Simulation summary

lanthanum cobalt boride (LaCo₄B) (#191) / PBEsol / G-modulus 68 GPa / Young's modulus E 180 GPa
Ta₄Ir₅Al intermetallic (#47) / r2SCAN / compression modulus 285 GPa
cesium sodium chromium fluoride (Cs₂NaCrF₆) (#166) / r2SCAN+U (remark: without LO-TO splitting) / top zone-centre optical mode 563 cm⁻¹
Sr2BiScO6 (Fm-3m) / r2SCAN / computed band gap 2.75 eV
SrCuP (P63/mmc), holes / HSE06+SOC / S at carrier concentration 1e+18 cm⁻³ and T = 300 K 394 uV/K / S at carrier concentration 1e+19 cm⁻³ and T = 300 K 208 uV/K / S at carrier concentration 1e+20 cm⁻³ and T = 300 K 69 uV/K
yttrium molybdenum oxide (Y₂Mo₃O₁₂) (#113), point defect Co(Mo), 4e (0.21, 0.71, 0.64) / DD-RSH-CAM / charge-state transition level (2−/3−) referenced to the VBM 4.91 eV / charge-state transition level (2−/3−) under the CBM 2.14 eV
platinum selenide (PtSe) (#131), T = 300 K / r2SCAN / lattice thermal conductivity κL 38 W/(m·K) / lattice contribution to thermal conductivity in the isotopically pure limit 39 W/(m·K) / lattice thermal conductivity at a crystallite size of 100 nm 15 W/(m·K) / phononic thermal diffusivity 21 mm²/s / constant-volume heat capacity 1.79 MJ/(m³ K) / heat-capacity-weighted anharmonic phonon linewidth as a percentage of frequency 0.34
NaCo(SO₄)F·2H₂O (#11) / r2SCAN+U / square root of the per-axis mean-square displacement (MSD) of Na at 0 K 0.076 Å / square root of the per-axis mean-square displacement (MSD) of Co at 0 K 0.044 Å / square root of the per-axis mean-square displacement (MSD) of H at 0 K 0.139 Å / square root of the per-axis mean-square displacement (MSD) of S at 0 K 0.045 Å / square root of the per-axis mean-square displacement (MSD) of O at 0 K 0.068 Å / square root of the per-axis mean-square displacement (MSD) of F at 0 K 0.065 Å
YTiSbO₆ (#149) / r2SCAN / basal-plane hole effective mass 9.8 m0 / hole effective mass along the c axis 2.3 m0
magnesium iron oxide (Mg₂FeO₄) (#65), T = 300 K / r2SCAN+U / cubic force at classical thermal amplitudes (% of harmonic) 14 / four-phonon share of heat-carrying phonon scattering in per cent 4 / percentage of κ_lat carried by phonon coherences 1
Ti₃Mo₅ intermetallic (#123), under biaxial strain of +1.2% in the (110) plane / LDA / near-Fermi-level density of states (DOS, window half-width ≈ 0.2 eV) 1.075 states/eV per atom
V₈Sn intermetallic (#139) / r2SCAN / volume per atom 14.2 Å^3/atom
cubic perovskite SrGeO₃ / r2SCAN / me* (DOS) 0.18 m0 / electron effective density of states (Nc) at room temperature 2e+18 cm⁻³ / effective mass of holes 1.7 m0 / hole density-of-states effective mass 4.8 m0 / effective valence band density of states (300 K) 2.6e+20 cm⁻³ / splitting of the top two valence bands 0.00 eV
nickel hafnium tin oxide (Ni₂HfSnO₆) (#146) / r2SCAN+U / Curie transition temperature 45 K / mean-field ordering temperature 63 K / Weiss temperature -66 K / magnon bandwidth 17 meV
2H-MoS₂ (#194), point defect Br(S) / r2SCAN+rVV10 with HSE06 band edges / ZPL position for hole capture by a center of charge 0 0.99 eV / relaxation energy for hole capture in charge state 0 0.12 eV / average vibrational quantum for hole capture by a center of charge 0 27 meV / lower-bound Huang-Rhys factor for capture of a hole by the defect with charge 0 4.5 / classical nonradiative hole-trapping barrier (defect charge 0 before capture) 1.57 eV / luminescence band maximum for radiative capture of a hole by the defect with charge 0 0.87 eV
PtAgCu₃ intermetallic (#160) / EAM (force field) (remark: without LO-TO splitting) / top zone-centre optical mode 252 cm⁻¹